Calculated properties

According to SevenNet-0 (machine-learned potential), CePtPO in P4/nmm (at 4 GPa) has a V/N of 16.2 Å^3/atom.
At the DFT (r2SCAN) level, In₃NiSi₂Y₃ in No. 189 shows an electronic density of states at the Fermi level N(EF) of 0.50 per eV per atom.
According to DFT (r2SCAN), hexagonal CoS has a magnetization M of 0.00 μ_B/atom.
According to MACE-MPA-0+D3(BJ) (machine-learned potential), BrIK₂O₈ in No. 119 has a V/N of 18.8 Å^3/atom.
At the DFT (r2SCAN) level, Ca₃Cu₂In₄ in No. 12 shows a Ca 3d partial density of states at the Fermi level per eV per Ca atom of 0.34, a Cu 3d partial density of states at the Fermi level per eV per Cu atom of 0.088, an In 5s partial density of states at the Fermi level per eV per In atom of 0.027 and an In 5p partial density of states at the Fermi level per eV per In atom of 0.51.
According to r2SCAN+rVV10, Cs3RbCd2Br8 in P-3m1 has an energy above the convex hull of 86 meV/atom, an atomization energy per atom of 2.83 eV/atom and a mass per unit volume of 3.85 g cm⁻³.
At the PET-OMat-S (machine-learned potential) level, Ir substituting for Ni in a sheet of NiS2 (1 in 8) shows an energy of substitution of 1.01 eV.
At the HSE06 + SOC level, holes in NaClO₄·2H₂O in No. 2 (remark: The holes are so heavy that they may hop rather than move in bands, which the calculation assumes) shows a thermoelectric power at 600 K and a carrier density of 1e+18 cm⁻³ of 851 μV K⁻¹, a thermoelectric power at 600 K and a carrier density of 1e+19 cm⁻³ of 653 μV K⁻¹, a thermoelectric power at 600 K and a carrier density of 1e+20 cm⁻³ of 454 μV K⁻¹ and a thermoelectric power at 600 K and a carrier density of 1e+21 cm⁻³ of 256 μV K⁻¹.
At the r2SCAN+rVV10 level, HgRbSbSe₃ in No. 14 shows a n(Rb 4p) per atom summed over filled states of 6.0, a DOS-weighted average of E − E_VBM over occupied Rb 4p states of -10.77 eV, a n(Hg 5d) per atom summed over filled states of 10, a DOS-weighted average of E − E_VBM over occupied Hg 5d states of -6.58 eV, a n(Sb 5s) per atom summed over filled states of 1.8 and a DOS-weighted average of E − E_VBM over occupied Sb 5s states of -8.22 eV.
At the PBEsol+DMFT level, Al₃Hf₂Ti₂ in No. 191 (-1.5% uniaxial deformation along [11̄00]) shows a largest long-lived d-shell local moment in the paramagnetic state of 0.189 μB, a largest instantaneous d-shell magnetic moment of 1.635 μB and a QP mass enhancement of 1.146.
At the r2SCAN with HSE06 band edges level, boron-site beryllium (Be_{B}) in BFMg₂O₃ in No. 62 shows a zero-phonon line (ZPL) for electron capture at q = 0 of 4.68 eV, a relaxation energy for electron capture in charge state 0 of 1.36 eV, a ⟨ħω⟩ (e⁻ capture, initial q = 0) of 81 meV, a lower bound to the Huang-Rhys S factor for electron capture at a centre in charge state 0 of 16.7, a classical activation energy for non-radiative electron capture by a centre of charge 0 of 2.04 eV and an Eem (radiative e⁻ capture, initial charge 0) of 3.32 eV.
At the DFT-PBEsol level, Na₂O₅Ti₂ in No. 12 shows a lowest zone-center optical phonon frequency (negative if imaginary) of -60.92 1/cm, a relative permittivity εr (electronic contribution, averaged over directions) of 3.688 and a n∞ (orientational average) of 1.920.
At the r2SCAN with HSE06 band edges level, sulfur-site phosphorus (P_{S}) in Ga₂S₃ in No. 44 (Wyck. 4d, x/a = 0, y/b = 0.33, z/c = 0.24) (remark: further charges may be stable) shows a PL band width W(300 K) for electron capture by the 0 state of 0.33 eV.
According to DFT (r2SCAN), CuMg₃Rh₂ in No. 123 has a mean density of states in a window of roughly ±0.2 eV centred on EF of 0.322 states/eV per atom, a free-carrier plasma energy averaged over all directions of 5.404 eV, an in-plane Drude plasma frequency of 5.235 eV, an ωp ∥ c of 5.729 eV, a ρ × λ (directional average) of 12.37 10⁻¹⁶ Ω m² and a product of resistivity and electron mean free path in the ab plane of 12.50 10⁻¹⁶ Ω m².
According to DFT (r2SCAN), Ba2Pd4Sn3 in Cmce has a perceptual lightness L* of 73, an a* of 6, a yellowness (b*) of 5 and a C* value in CIELAB color space of 8.
At the r2SCAN+rVV10 level, Bi₃Ca₃La in No. 198 shows a DOS-weighted average of E − E_VBM over occupied Bi 6p states of -1.79 eV.
According to DFT (r2SCAN), Ga2Al in C2/m has a mean net atomic charge of Ga from Bader analysis of -0.30 e and a mean net atomic charge of Al from Bader analysis of 0.61 e.
At the DFT (r2SCAN) level, Nb₅Sn₂Ta in No. 115 shows a ρλ figure of merit along the worst transport axis of 12.9 ×10⁻¹⁶ Ω m².
At the HSE06 + SOC level, n-type conduction in La₂N₆SrTa₂ in No. 139 shows a thermoelectric power at 900 K and a carrier density of 1e+18 cm⁻³ of -355 μV K⁻¹, a thermoelectric power at 900 K and a carrier density of 1e+19 cm⁻³ of -464 μV K⁻¹, a thermoelectric power at 900 K and a carrier density of 1e+20 cm⁻³ of -276 μV K⁻¹ and a thermoelectric power at 900 K and a carrier density of 1e+21 cm⁻³ of -89 μV K⁻¹.
At the r2SCAN+U+rVV10 level, BiCoGaO₆ in No. 102 shows a maximum magnetic moment on an individual atom of 0.93 μB, a magnetization of 0.00 T and an energy gain of the FM state over the most stable alternative spin configuration of -5 meV per magnetic atom.
According to DFT (r2SCAN), KMnVS3 in Cmcm has an energy above the convex hull of 61 meV/atom, an atomization energy per atom of 4.19 eV/atom and a mass per unit volume of 3.15 g cm⁻³.
At the DFT (r2SCAN) level, BiTi₅ in No. 189 shows a perceptual lightness L* of 80, an a* of -1, a yellowness (b*) of 1 and a C* value in CIELAB color space of 1.
At the r2SCAN+rVV10 level, CsGdTe₃Zn in No. 63 (remark: without LO-TO splitting) shows a maximum zone-center phonon frequency (no LO-TO splitting) of 188 1/cm.
According to DFT (r2SCAN), Co₂Sc₂V in No. 15 has a magnetization M of 0.01 μ_B/atom.